1. Hg4STe3 (R3m): GGA-PBEsol formation energy -0.12 eV/atom
2. Sc4NiIrCu2 (R-3m): r²SCAN wavelength (dip in reflectance) 400 nm, reflectance (dip in reflectance) 31 %